1. Ca3AgZn8 intermetallic (No. 160): r2SCAN average Bader volume of Ca 13.9 Å³, average Bader volume of Ag 23.2 Å³, average Bader volume of Zn 19.4 Å³
2. AlSr2BaO4F (No. 140), Mg_Al, at the allowed chemical potentials that minimize its formation energy: r2SCAN with HSE06 band edges (remark: further charges may be stable) formation energy ΔEf with the Fermi level at the center of the bandgap -0.62 eV